First-principles data

Task: estimate the PBEsol result for the (101) surface of tetragonal Ta6Mo (I4/mmm) (9.6 Å thick).
Answer: density of states N(E) averaged over approximately EF ± 0.2 eV 0.904 states/eV per atom

Task: estimate the r²SCAN result for monoclinic La2Mg3N4 (C2/c).
Answer: calculated smallest direct gap 1.88 eV

Task: estimate the r²SCAN result for cubic Ba2YAuO6 (Fm-3m).
Answer: calculated energy gap 2.14 eV

Q: What does r2SCAN+rVV10 give for rhombohedral Na4Ho3TmSe8 (R-3m)?
A: The me* in the ab plane is 0.46 mₑ and the electron m* (∥ c) is 0.70 mₑ.